Computed values

Tl2Cd3Te4 (P-3m1) by r2SCAN+rVV10 => cell volume (Z = 2) 610.6 Å³
Y₂Nd₂Ba₃O₉ (R32) by r2SCAN => cell volume (hexagonal axes, Z = 3) 857.8 Å³
ZrHf₃Se₈ (Amm2) by PBEsol => cell volume 551.7 Å³, number of atoms in the cell 24
RuNi4 (I4/m) by PET-OMat-S (machine-learned potential) => cell volume (Z = 2) 113.4 Å³, volume per atom 11.34 Å³
BF₂ (Fm-3m) by r2SCAN+rVV10 => cell volume (Z = 4) 108.5 Å³
IrRhScSi₂ (P4/nmm) by PBEsol => cell volume 153.2 Å³, number of atoms in the cell 10, volume per atom 15.32 Å³
TiNaPO₅ (C2/c) by HSE06 => cell volume 359.9 Å³, number of formula units Z 4
Ga₂MgGeO₆ (R3) by MACE-MPA-0 (machine-learned potential) => cell volume (hexagonal axes) 300.0 Å³, number of formula units Z 3
YInSc₂N₄ (P4mm) by HSE06 => cell volume 100.1 Å³, number of formula units Z 1
ZnBeSeTe (R3m) by PBE => cell volume (hexagonal axes, Z = 3) 277.9 Å³, volume per atom 23.15 Å³
Y2AgZn7 (P-4m2) by r2SCAN => cell volume 180.9 Å³, number of atoms in the cell 10, volume per atom 18.09 Å³
NiLu (Pnma) by revPBE+D3 => cell volume (8 atoms) 143.9 Å³